## mercury indium sulfide (space group Fd-3m, no. 227)
a photodiode's simulation (drift-diffusion, with HSE06's gap and AMSET on r²SCAN's bands) results
photodiode bandwidth: 10.58 GHz
bandwidth-efficiency product: 10.58 GHz
saturation current density: 685.8 A/cm²
quantum efficiency at 355 nm: 100 %